Computed values

DFT (r2SCAN) gives magnesium beryllium oxide (MgBeO2) (Pna21) a conventional cell volume of 144.5 Å³, a number of formula units Z of 4 and a volume per atom of 9.030 Å³.
optB88-vdW predicts that ordered Sn0.125Ge0.875 (Amm2) has a conventional cell volume of 416.7 Å³ and a number of atoms in the cell of 16.
DFT-PBE predicts that lithium silver fluoride (Li2AgF3) (P-3m1) has a unit cell volume (6 atoms) of 62.59 Å³.
DFT (r2SCAN) gives strontium manganese niobium oxide (Sr2MnNbO6) (I4/m) a unit cell volume of 249.2 Å³ and a number of atoms in the cell of 20.
rev-vdW-DF2 predicts that titanium molybdenum telluride (TiMoTe) (P4/nmm) has a volume of the conventional unit cell of 119.2 Å³ and a number of formula units Z of 2.
DFT (r2SCAN) predicts that GePN3 (P21) has a cell volume V (Z = 2) of 119.5 Å³.
DFT (r2SCAN) gives Pd5AlSb (Pnma) a unit cell volume (28 atoms) of 436.5 Å³.
AM05 predicts that SrMgH4 (P4/mmm) has a unit-cell volume (Z = 1) of 74.73 Å³.
PET-OMat-S (machine-learned potential) predicts that the Co-Pd compound Co4Pd3 (C2/m) has a conventional cell volume (Z = 2) of 181.7 Å³.
rev-vdW-DF2 gives BaTeI (C2/m) a cell volume of 471.6 Å³, a number of atoms in the cell of 12 and a volume per atom of 39.30 Å³.
rVV10 gives PtHf2Se3Te3 (Cm) a unit cell volume (Z = 2) of 495.2 Å³.
SevenNet-0 (machine-learned potential) predicts that Ag2Ge2Si2As5P (P1) (remark: doubtful: it relaxed to a cell whose proportions differ from the given one's by over 8%) has a volume of the conventional unit cell of 276.5 Å³ and a number of formula units Z of 1.